DFT results

rock-salt SrTe, biaxially strained by -0.8% in the (001) plane
functional: DFT (PBEsol)
V/N: 36 Å³/atom